First-principles data

Calculations on CsRb5OTe2 (Cm, monoclinic) with r2SCAN+D3(BJ)-ATM yield a maximum phonon frequency at Γ (simulation cell) of 264.2 cm⁻¹ and a ΔH_mix relative to Cs6OTe2 (P-3m1) and Rb6OTe2 (P-3m1) of 3.935 meV per atom.
Calculations on In4Sn3O12 (P-1, triclinic) with r2SCAN+rVV10 yield a net spin moment of 0.00 μ_B/atom.
With r2SCAN+rVV10, we obtain for Cs2LiAlCl6 (P-3m1) a m*_DOS (electrons) of 0.66 mₑ, a CB effective density of states at 300 K of 1.3e+19 per cm³, an E_CB2 − E_CB1 of 1.58 eV, an effective mass of holes of 2.6 mₑ, a hole density-of-states effective mass of 2.3 mₑ and a N_V (300 K) of 8.8e+19 per cm³.
Calculations on Pb3Te4 (C2/m, monoclinic) with hybrid DFT (HSE06) (remark: without LO-TO splitting) yield a highest optical phonon frequency at Γ of 182 cm⁻¹.
Calculations on Fe5Pb (P-3m1, trigonal) with hybrid DFT (HSE06) (remark: without LO-TO splitting) yield a highest optical phonon frequency at Γ of 272 cm⁻¹.
Calculations on a F_{i} center in a-La18.18O63.64Si18.18 with hybrid DFT (HSE06) (remark: this method missed its lab check; a learned potential made the glass; only 3 of 6 sites gave a value) yield a σ of the vertical level E − E_V over sites, q = 0 → -1 of 0.19 eV.
Calculations on La2MoO6 (I4_1/acd, tetragonal) with DFT (r2SCAN) yield an average Bader charge of La of 2.18 e, an average Bader charge of Mo of 2.75 e and an average Bader charge of O of -1.18 e.
With r2SCAN+rVV10, we obtain for Rb2BaTlAs2 (Pmc2_1, orthorhombic) a volume of 34.1 Å³/atom.
With DFT (r2SCAN), we obtain for interstitial H in amorphous Sc2O3 (mean over sites) (remark: the same calculation in HSE06 failed its lab check; a learned potential made the glass) a (0/1+) charge transition level above the VBM of 4.07 eV, a (1-/0) charge transition level above the VBM of 1.72 eV and a (1-/1+) charge transition level above the VBM of 2.90 eV.
Calculations on MgHgS2 (Pmn2_1, orthorhombic) with r2SCAN+rVV10 yield an incompressibility of 60 GPa.
Calculations on KAlAs2O7 (P-1, triclinic) with DFT (r2SCAN) (remark: without LO-TO splitting) yield a highest optical phonon frequency at Γ of 996 cm⁻¹.
Calculations on the (100) surface of BaTm2S4 (Pnma) (ending in Ba over S) with r2SCAN+rVV10 yield a displacement of surface barium atoms away from the middle of the slab of -0.28 Å.